Within Stillinger-Weber (force field), HgZnSTe in I2_12_12_1, no. 24 is found to have a unit-cell volume of 423.3 Å³ and a number of atoms in the cell of 16.
Within DFT-HSE06, WMo15 in Pm-3m, no. 221 is found to have a unit cell volume of 246.7 Å³ and a number of formula units Z of 1.
nickel disilicide (NiSi2) in Fm-3m, no. 225 was studied in DFT-r2SCAN, where its unit-cell volume (Z = 4) equals 156.0 Å³.
Ti2ReFe in Fm-3m, no. 225 was studied in DFT-r2SCAN, where its unit cell volume (16 atoms) equals 226.6 Å³ and its volume per atom equals 14.16 Å³.